Simulation summary

## monoclinic zinc tungstate (010)/tetragonal zinc cyanamide (110) heterojunction
r2SCAN+rVV10 with HSE06 band edges results
valence band step from ZnCN₂ to ZnWO₄: -1.44 eV
conduction band step from ZnCN₂ to ZnWO₄: -2.02 eV

## orthorhombic Sr₂Sn(001)/cubic xenon(100) heterojunction
r2SCAN+rVV10 with HSE06 band edges results
valence band step from Xe to Sr₂Sn: 5.80 eV
conduction band step from Xe to Sr₂Sn: -0.640 eV

## Fd-3m Si(100) on I-42d ZnGeAs2(100), fit 2
r2SCAN+rVV10 with dielectric-dependent hybrid r2SCAN band edges results
remark: this method missed its lab check
valence band step from ZnGeAs₂ to Si: -0.47 eV
conduction band step from ZnGeAs₂ to Si: -0.33 eV

## tetragonal lanthanum oxytelluride (101)/indium monoselenide (0001) [P6₃/mmc] heterojunction
r2SCAN+rVV10 with HSE06 band edges results
valence band step from InSe to La₂O₂Te: 1.46 eV
conduction band step from InSe to La₂O₂Te: 2.96 eV

## Fm-3m PbTe(111) on P-3m1 Mg3Sb2(0001)
r2SCAN+rVV10 with HSE06 band edges results
valence band step from Mg₃Sb₂ to PbTe: 0.14 eV

## tetragonal copper gallium diselenide (110)/tetragonal AlGaAs₂(100) [zincblende (110)] heterojunction
r2SCAN+rVV10 with HSE06 band edges results
remark: not checked against measurements
valence band step from AlGaAs₂ to CuGaSe₂: -0.14 eV
conduction band step from AlGaAs₂ to CuGaSe₂: -0.53 eV

## monoclinic Zn₃Mo₂O₉(001)/cubic gallium arsenide (111)B heterojunction
r2SCAN+rVV10 with HSE06 band edges results
valence band step from GaAs to Zn₃Mo₂O₉: -2.69 eV
conduction band step from GaAs to Zn₃Mo₂O₉: 0.408 eV

## tetragonal CdZnTe₂(001) [zincblende (100)]/cubic gallium antimonide (100) heterojunction, fit 2
hybrid DFT (HSE06) results
remark: not checked against measurements
valence band step from GaSb to CdZnTe₂: -0.54 eV
conduction band step from GaSb to CdZnTe₂: 0.35 eV